(001)-oriented alpha-ZrBa$_2$F$_8$ surface, F termination above 2 F | DFT (r2SCAN) | surface energy: 0.63 J/m^2
Ga2AlIn2Sb5 (R3m) | PET-OMat-S (machine-learned potential) | softest optical mode frequency at q = 0 (negative if unstable): 27.07 cm⁻¹
Na2SrCaF8 (Imm2) | DFT (r2SCAN) | E$_{form}$: -3.03 eV atom⁻¹
orthorhombic Hf$_2$MgO$_5$ (Cmcm, orthorhombic), Mg self-interstitial | r²SCAN with HSE06 band edges (remark: further charges may be stable) | zero-phonon line for hole capture in charge state 0: 5.37 eV | E$_{rel}$ (h⁺ capture at q = 0): 1.19 eV | average phonon energy for hole capture in charge state 0: 58 meV | Huang–Rhys factor S (lower bound, hole capture, q = 0): 20.6 | classical hole capture barrier from the configuration coordinate diagram (initial charge 0): 3.67 eV | PL peak position for radiative hole capture by the 0 charge state: 4.18 eV
beta-boron oxide, S on the O site, Wyckoff position 4a (0, 0.25, 0.93) | DD-RSH-CAM | (2+/+) defect level below the bottom of the conduction band: 12.27 eV | (+/0) defect level above the top of the valence band: 3.70 eV | (+/0) defect level below the bottom of the conduction band: 9.27 eV | (0/2-) defect level above the top of the valence band: 9.21 eV | (0/2-) defect level below the bottom of the conduction band: 3.75 eV
tetragonal ZnRu$_5$W$_2$B$_2$ (P4/mbm, tetragonal) | DFT (r2SCAN) | number of 5d electrons per tungsten atom in filled states: 4.7 | normalized first moment of the occupied W 5d projected density of states about E$_F$: -3.10 eV | number of 4d electrons per ruthenium atom in filled states: 7.3 | normalized first moment of the occupied Ru 4d projected density of states about E$_F$: -3.12 eV | number of 3d electrons per zinc atom in filled states: 9.9 | normalized first moment of the occupied Zn 3d projected density of states about E$_F$: -7.13 eV
cubic Al$_{12}$Mg$_{16}$Sr (I$\bar{4}$3m, cubic) | DFT (r2SCAN) | Al–Al nearest-neighbor distance: 2.75 Å | nearest-neighbour Mg–Al distance: 2.83 Å | Mg–Mg nearest-neighbor distance: 3.00 Å | nearest-neighbour Sr–Al distance: 3.26 Å
monoclinic BiGaNa (C2/m, monoclinic), +1.2% shear deformation between [100] and [010] | DFT-PBEsol | density of states within about 0.2 eV of the Fermi energy: 0.125 states/eV per atom | total energy per atom referenced to zero strain: 0.098 meV/atom | shearing stress: 0.089 GPa
monoclinic ZnAg$_4$Y (C2/m, monoclinic) | DFT (r2SCAN) | unscreened Drude plasma energy: 3.95 eV | lowest of the three principal unscreened plasma energies: 3.42 eV | lowest plasmon excitation energy: 9.44 eV | −Re(ε)/Im(ε) at a wavelength of 633 nm: 0.43 | solar absorptance of an opaque sample: 35 % | T$_{vis}$ of a 10 nm film: 27 %
orthorhombic Zn$_5$Au$_6$Mg (Cmmm, orthorhombic) | DFT (r2SCAN) | average Bader volume per Mg atom: 5.4 Å^3 | average Bader volume per Au atom: 21.2 Å^3 | average Bader volume per Zn atom: 11.6 Å^3
trigonal IrTlKF$_6$ (P$\bar{3}$1c, trigonal) | DFT (r2SCAN) | m$_e$* (∥ ab): 41 m_e
GaMoO4 (I41md) | r²SCAN+U | atomic volume: 10.6 Å³/atom
tetragonal SnPd$_2$BaAs (P4/nmm, tetragonal) | DFT (r2SCAN) | number of 5p electrons per tin atom in filled states: 2.8 | normalized first moment of the occupied Sn 5p projected density of states about E$_F$: -2.87 eV | number of 4s electrons per arsenic atom in filled states: 1.7 | normalized first moment of the occupied As 4s projected density of states about E$_F$: -11.12 eV | number of 4p electrons per arsenic atom in filled states: 3.9 | normalized first moment of the occupied As 4p projected density of states about E$_F$: -3.21 eV
Mg4TiSnO8 (P-1) | DFT (r2SCAN) | CBM effective mass: 1.17 m_e
triclinic SnCdCuAgSeS$_3$ (P1, triclinic), (010) in-plane biaxial strain of +3%, no out-of-plane cell relaxation | DFT-PBEsol | softest optical mode frequency at q = 0 (negative if unstable): 49.02 cm⁻¹
orthorhombic SnMg$_2$GeN$_4$ (Pmn2$_1$, orthorhombic) | PET-OMat-S+D3(BJ) (machine-learned potential) | softest optical mode frequency at q = 0 (negative if unstable): 99.65 cm⁻¹
rhombohedral RhAuS$_2$ (R$\bar{3}$m, rhombohedral) | DFT-PBEsol | Debye temperature Θ$_D$ from the average sound velocity: 262.2 K
monoclinic lithium nickel oxide (LiNiO$_2$) (C2/m, monoclinic) | DFT (r2SCAN) | density ρ: 4.87 g cm⁻³ | decomposition energy (negative if stable): 6 meV/atom | cohesive energy E$_c$: 4.53 eV atom⁻¹; vs measured: LiNiO2 (R-3m): density 4.8 g/cm³
cubic ZnMgSrBa (F$\bar{4}$3m, cubic) | DFT (r2SCAN) | mean Bader charge on barium atoms: 0.92 e | mean Bader charge on strontium atoms: 1.18 e | mean Bader charge on magnesium atoms: -0.84 e | mean Bader charge on zinc atoms: -1.26 e
Mg3Al2Si3O12 (Ia-3d), F on O's site, in the growth that favours it most | r²SCAN with HSE06 band edges | formation energy ΔE$_f$ with the Fermi level at the center of the bandgap: 0.54 eV
monoclinic ThIBr$_3$ (C2/m, monoclinic) | hybrid DFT (HSE06) | computed minimum direct band gap: 4.10 eV | computed band gap with SOC: 3.72 eV | computed smallest same-k valence-to-conduction gap with SOC: 3.94 eV
hexagonal SnAu$_4$Y (P6/mmm, hexagonal) | DFT (r2SCAN) | real part of the dielectric function at 633 nm: -16 | Im(ε) at 633 nm: 17
film of I4/m Nb$_5$Te$_4$(110) on P4mm BaTiO$_3$(210) | r²SCAN+rVV10 | shortest nearest-neighbor distance across the interface: 1.85 Å | interface dipole barrier: 0.834 eV
hexagonal Al$_3$PtPd$_2$Zr$_3$ (P$\bar{6}$2m, hexagonal) | DFT (r2SCAN) | reflectivity (450 nm): 53 % | reflectivity (550 nm): 58 % | reflectivity (633 nm): 58 % | reflectivity (650 nm): 59 %